Compound  Symmetry  Functional  Calculated energy band gap of an isolated layer [eV]
Ca$_{2}$LaN$_{2}$  R$\bar{3}$m  r2SCAN+rVV10  0.00